Calculated properties

ZnNiGeO4 in P4122 by r²SCAN+U => F_vib(50 K) 71 meV per atom, F_vib(100 K) 71 meV per atom, F_vib(200 K) 64 meV per atom, F_vib(298 K) 50 meV per atom, F_vib(600 K) -27 meV per atom, F_vib(1000 K) -185 meV per atom
C10H16O4S2 in P-1 by r²SCAN+rVV10 => F_vib(50 K) 220 meV per atom, F_vib(100 K) 219 meV per atom, F_vib(200 K) 213 meV per atom, F_vib(298 K) 204 meV per atom, F_vib(600 K) 159 meV per atom, F_vib(1000 K) 64 meV per atom
CaMn2PN in Cmcm by DFT (r2SCAN) => F_vib(50 K) 50 meV per atom, F_vib(100 K) 49 meV per atom, F_vib(200 K) 38 meV per atom, F_vib(298 K) 19 meV per atom, F_vib(600 K) -81 meV per atom, F_vib(1000 K) -271 meV per atom
Zn2OSe in I-42d by DFT (r2SCAN) => F_vib(50 K) 42 meV per atom, F_vib(100 K) 38 meV per atom, F_vib(200 K) 22 meV per atom, F_vib(298 K) -3 meV per atom, F_vib(600 K) -123 meV per atom, F_vib(1000 K) -339 meV per atom
ScSbTe3 in Pnma by r²SCAN+rVV10 => F_vib(50 K) 20 meV per atom, F_vib(100 K) 13 meV per atom, F_vib(200 K) -16 meV per atom, F_vib(298 K) -56 meV per atom, F_vib(600 K) -224 meV per atom, F_vib(1000 K) -506 meV per atom
SrGe2O5 in Cmce by DFT (r2SCAN) => F_vib(50 K) 72 meV per atom, F_vib(100 K) 70 meV per atom, F_vib(200 K) 61 meV per atom, F_vib(298 K) 46 meV per atom, F_vib(600 K) -38 meV per atom, F_vib(1000 K) -203 meV per atom